WC predicts that the (001) surface plane of rock-salt YAs (Fm-3m) (film 11.5 angstroms in thickness) has a DOS within ~0.2 eV of EF of 0.087 states/eV per atom.
PBEsol predicts that WTa3 (P4/mmm) (using the WMo3 cell parameters) has a DOS within ~0.2 eV of EF of 0.887 states/eV per atom, a Fermi-surface average of vF of 6.609 10⁵ m/s, a directionally averaged bare plasma frequency of 9.286 eV, an in-plane Drude plasma frequency of 9.308 eV, a c-axis Drude plasma frequency of 9.241 eV and a directionally averaged resistivity–mean free path product of 4.622 10⁻¹⁶ Ω m².
r2SCAN predicts that B2 ScAg (Pm-3m) has a DOS within ~0.2 eV of EF of 0.713 states/eV per atom, a Fermi-surface average of vF of 5.251 10⁵ m/s, a directionally averaged bare plasma frequency of 5.367 eV and a directionally averaged resistivity–mean free path product of 9.929 10⁻¹⁶ Ω m².
PW91 predicts that ZrRu3 (Pm-3m) has a DOS within ~0.2 eV of EF of 1.132 states/eV per atom and a Fermi-surface average of vF of 4.511 10⁵ m/s.
LDA (VWN) predicts that CrB-type NiB has a DOS within ~0.2 eV of EF of 0.283 states/eV per atom and a Fermi-surface average of vF of 4.783 10⁵ m/s.
WC predicts that bct Sn (I4/mmm) has a DOS within ~0.2 eV of EF of 0.518 states/eV per atom, a Fermi-surface average of vF of 15.50 10⁵ m/s, a directionally averaged bare plasma frequency of 11.31 eV, an in-plane Drude plasma frequency of 11.42 eV, a c-axis Drude plasma frequency of 11.07 eV and a directionally averaged resistivity–mean free path product of 6.144 10⁻¹⁶ Ω m².
PBEsol predicts that AgIn3 (P-6m2) has a DOS within ~0.2 eV of EF of 0.389 states/eV per atom, a directionally averaged bare plasma frequency of 8.620 eV, an in-plane Drude plasma frequency of 8.614 eV, a c-axis Drude plasma frequency of 8.634 eV, a directionally averaged resistivity–mean free path product of 8.781 10⁻¹⁶ Ω m² and an ab-plane ρ × λ of 8.676 10⁻¹⁶ Ω m².
r2SCAN+SOC gives TiTaC (P3m1) (using the TiWC cell parameters) a DOS within ~0.2 eV of EF of 0.772 states/eV per atom and a Fermi-surface average of vF of 3.196 10⁵ m/s.